Calculated properties

* BaCd2Sb2 [P-3m1, no. 164]: PET-OMAD-S (machine-learned potential) unit cell volume (5 atoms) 157.1 Å³
* LaNiF6 [R-3, no. 148]: HSEsol unit cell volume (hexagonal axes, Z = 3) 274.3 Å³